First-principles data

With DFT-r2SCAN, we obtain for HfCo2Al5 (space group I4/mmm, tetragonal) a formation energy relative to the convex hull of 14 meV per atom, an E_coh of 4.70 eV per atom, a DOS at the Fermi level of 0.37 per eV per atom, a bare Sommerfeld coefficient of 6.88 mJ/(mol K²), a ρ_calc of 6.33 g/cm^3 and a DFT+SOC formation energy of -0.476 eV per atom.
Calculations on SrMnIrSi2 (space group I-4m2, tetragonal) with DFT-r2SCAN yield a formation energy relative to the convex hull of 24 meV per atom, an E_coh of 4.98 eV per atom, a DOS at the Fermi level of 0.36 per eV per atom, a bare Sommerfeld coefficient of 4.30 mJ/(mol K²), a ρ_calc of 7.31 g/cm^3 and a DFT+SOC formation energy of -0.680 eV per atom.
Calculations on a-Hf0.67Zr0.25Zn0.08Ox with r²SCAN+rVV10 (remark: a learned potential made the glass) yield a lattice vibrational entropy at room temperature of 2.45 k_B per atom and a ZPE of 66.7 meV per atom.
With DFT-r2SCAN, we obtain for Zr6NbIr5 (space group Cmmm) a formation energy relative to the convex hull of 70 meV per atom, an E_coh of 7.13 eV per atom, a DOS at the Fermi level of 0.50 per eV per atom, a bare Sommerfeld coefficient of 14.3 mJ/(mol K²), a ρ_calc of 12.3 g/cm^3 and a DFT+SOC formation energy of -0.775 eV per atom.
With DFT-r2SCAN, we obtain for HfNiPd (space group Amm2, orthorhombic) a formation energy relative to the convex hull of 96 meV per atom, an E_coh of 5.61 eV per atom, a DOS at the Fermi level of 0.43 per eV per atom, a bare Sommerfeld coefficient of 3.06 mJ/(mol K²), a ρ_calc of 12.42 g/cm^3 and a DFT+SOC formation energy of -0.578 eV per atom.
With DFT-r2SCAN, we obtain for La2MgPd4Al3 (space group P-4m2) a formation energy relative to the convex hull of 22 meV per atom, an E_coh of 4.50 eV per atom, a DOS at the Fermi level of 0.68 per eV per atom, a bare Sommerfeld coefficient of 16.1 mJ/(mol K²) and a ρ_calc of 6.66 g/cm^3.
Calculations on Y4Mg5Zr (space group P4/mmm, tetragonal) with DFT-r2SCAN yield a formation energy relative to the convex hull of 39 meV per atom, an E_coh of 3.13 eV per atom, a DOS at the Fermi level of 0.84 per eV per atom, a bare Sommerfeld coefficient of 19.8 mJ/(mol K²) and a ρ_calc of 3.55 g/cm^3.
Calculations on ZrCo7 (space group Fm-3m) with PBEsol+DMFT yield an electronic specific heat coefficient of 73.976 mJ/(mol K²).
Calculations on W2CrRh9 (space group P4/mmm, tetragonal) with DFT-r2SCAN yield a formation energy relative to the convex hull of 15 meV per atom, an E_coh of 5.92 eV per atom, a DOS at the Fermi level of 0.72 per eV per atom, a bare Sommerfeld coefficient of 20.4 mJ/(mol K²), a ρ_calc of 13.33 g/cm^3 and a DFT+SOC formation energy of -0.217 eV per atom.
Calculations on Rb5O (space group P4/mbm, tetragonal) with r²SCAN+rVV10, harmonic yield an ω_upper/ω_lower of the lowest phonon gap (r2SCAN, 1 if none) of 1.49, a ZPVE (r²SCAN) of 14.4 meV per atom and a vibrational contribution to the entropy at 298 K using the r²SCAN functional of 346.2 J/(mol K).
Calculations on AuNi5Sn2 (space group I4/mmm, tetragonal) with PBEsol+DMFT yield an electronic specific heat coefficient of 14.624 mJ/(mol K²).
Calculations on Sr3Pd (space group Pnma, orthorhombic) with DFT-r2SCAN yield a formation energy relative to the convex hull of 13 meV per atom, an E_coh of 2.72 eV per atom, a DOS at the Fermi level of 0.57 per eV per atom, a bare Sommerfeld coefficient of 5.32 mJ/(mol K²) and a ρ_calc of 3.89 g/cm^3.